Simulation summary

LiGaSiO4 (R3)
functional: r2SCAN meta-GGA
electron effective mass for density of states calculations: 0.49 m0
effective density of states at the conduction band edge at 300 K: 8.6e+18 per cm³
energy separation to the next conduction band: 2.17 eV
valence-band hole effective mass: 8.8 m0
mh* (DOS): 9.6 m0
effective density of states in the valence band at 300 K: 7.5e+20 per cm³

rhombohedral francium potassium bromide FrKBr2 (R-3m, no. 166)
functional: r2SCAN+rVV10
electron effective mass for density of states calculations: 0.36 m0
effective density of states at the conduction band edge at 300 K: 5.5e+18 per cm³
energy separation to the next conduction band: 1.93 eV
valence-band hole effective mass: 3.5 m0
mh* (DOS): 5.0 m0
effective density of states in the valence band at 300 K: 2.8e+20 per cm³